ordered Sr0.75Ca0.25Sn4 (space group Imm2) was studied in PBEsol, quasi-harmonic to first order, at constant pressure, with the electrons' part, if any, where its C_p at 300 K (PBEsol) equals 129.0 J/(mol K).
the Hg-Tl-Bi compound HgTl3Bi (space group R3m) was studied in PBEsol, quasi-harmonic to first order, at constant pressure, with the electrons' part, if any, where its C_p at 300 K (PBEsol) equals 135.5 J/(mol K).
Within PBEsol, quasi-harmonic to first order, at constant pressure, with the electrons' part, if any, trisodium hexafluoroaluminate (Na3AlF6) (space group P-31c) is found to have a C_p at 300 K (PBEsol) of 217 J/(mol K). Experiment gives Na3AlF6 (cryolite, P21/c) a heat capacity of 222 J/(mol K) (289 to 328 K).
yttrium aluminum silicide (Y2AlSi2) (space group Immm) was studied in PBEsol, quasi-harmonic to first order, at constant pressure, with the electrons' part, if any, where its C_p at 300 K (PBEsol) equals 116.5 J/(mol K).
Cu2Si3P5 (space group Imm2) was studied in PBEsol, quasi-harmonic to first order, at constant pressure, with the electrons' part, if any, where its C_p at 300 K (PBEsol) equals 210 J/(mol K).
Within PBEsol, quasi-harmonic to first order, at constant pressure, with the electrons' part, if any, sodium zirconium nitride (NaZr3N4) (space group Pm-3m) is found to have a C_p at 300 K (PBEsol) of 160.8 J/(mol K).
the Zr-Ga-Sn compound Zr5GaSn3 (space group P6_3/mcm) was studied in PBEsol, quasi-harmonic to first order, at constant pressure, with the electrons' part, if any, where its C_p at 300 K (PBEsol) equals 220.5 J/(mol K).
lutetium cobalt boride (LuCo2B2) (space group I4/mmm) was studied in PBEsol, quasi-harmonic to first order, at constant pressure, with the electrons' part, if any, where its C_p at 300 K (PBEsol) equals 100.0 J/(mol K).
Within PBEsol, quasi-harmonic to first order, at constant pressure, with the electrons' part, if any, barium copper phosphide (BaCu6P2) (space group P4/mmm) is found to have a C_p at 300 K (PBEsol) of 216.9 J/(mol K).
the Dy-Sc-Cu-Ag compound DyScCuAg3 (space group P4mm) was studied in PBEsol, quasi-harmonic to first order, at constant pressure, with the electrons' part, if any, where its C_p at 300 K (PBEsol) equals 150.0 J/(mol K).
Within PBEsol, quasi-harmonic to first order, at constant pressure, with the electrons' part, if any, barium zinc germanide (BaZnGe) (space group P6_3/mmc) is found to have a C_p at 300 K (PBEsol) of 74.7 J/(mol K).
calcite-type cadmium(II) carbonate (CdCO3) was studied in PBEsol, quasi-harmonic to first order, at constant pressure, with the electrons' part, if any, where its C_p at 300 K (PBEsol) equals 82.0 J/(mol K). When it is measured, the heat capacity is 82.4 J/(mol K) (298 K).